{"compound": "CuAu-ordered Ga2SbAs", "space_group": "P-4m2", "system": "Pm on Ga's site, in the growth that favours it most", "method": "r2SCAN+rVV10 with HSE06 band edges", "formation energy with the Fermi level at midgap [eV]": 2.37}
{"compound": "triclinic ordered Ga0.5Al1.5O3", "space_group": "No. 2", "system": "Cl substituting for O (Cl(O)), 2i site, fractional coordinates 0.12, 0.83, 0.67, growth regime where this defect forms most readily", "method": "r2SCAN with HSE06 band edges", "remark": "further charges may be stable", "formation energy with the Fermi level at midgap [eV]": 1.72}